Calculated properties

Al–O glass (40 at.% Al and 60 at.% O), Ag-on-Al substitution (Ag_{Al}), site-averaged, EF at VBM, μ from fcc Ag and fcc Al by r2SCAN (remark: the same calculation in HSE06 failed its lab check; a learned potential made the glass) → formation energy (charge +1) 8.67 eV, formation energy (charge 0) 8.79 eV, formation energy (charge -1) 10.08 eV, formation energy (charge -2) 11.77 eV